DFT results

Sm10S19 (P42/n) by r2SCAN shifted to the HSE06 gap (remark: 4f levels left out) → computed excess of the optical onset over the energy gap 1.16 eV, photon energy hν at the 10 per micron onset of direct absorption 2.68 eV, absorption coefficient at 589 nm from direct transitions 0.21 per μm, theoretical maximum power conversion efficiency of a 0.5 μm thick solar cell from direct absorption 8.2 %
BaFe(AsO4)2 (C2) by r2SCAN+U shifted to the HSE06 gap → computed excess of the optical onset over the energy gap 0.06 eV, photon energy hν at the 10 per micron onset of direct absorption 2.60 eV, absorption coefficient at 589 nm from direct transitions 0.00 per μm, theoretical maximum power conversion efficiency of a 0.5 μm thick solar cell from direct absorption 16.2 %
MgIn2IrO6 (R3) by r2SCAN shifted to the HSE06 gap → computed excess of the optical onset over the energy gap 0.12 eV, photon energy hν at the 10 per micron onset of direct absorption 1.76 eV, theoretical maximum power conversion efficiency of a 0.5 μm thick solar cell from direct absorption 25.0 %
C16H20S2Si2 (P21/c) by r2SCAN+rVV10 shifted to the HSE06 gap → computed excess of the optical onset over the energy gap 0.01 eV, photon energy hν at the 10 per micron onset of direct absorption 3.00 eV, absorption coefficient at 589 nm from direct transitions 0.00 per μm